Task: estimate the DFT-HSE06 result for AlB3N3P in R3m.
Answer: elastic constant C33 647.8 GPa, elastic constant C44 103.7 GPa, Poisson's ratio (Hill average) 0.255, longitudinal speed of sound in a polycrystal 11.42 km/s, transverse speed of sound in a polycrystal 6.548 km/s and elastic Debye temperature 1063 K